First-principles data

Q: What does r²SCAN give for Ni3Sb2Te2 (Cm, #8)?
A: The conventional cell volume is 277.3 Å³ and the number of atoms in the cell is 14.

Q: What does r²SCAN give for SrLaZn4 (Imm2, #44)?
A: The conventional cell volume is 275.0 Å³ and the number of formula units Z is 2.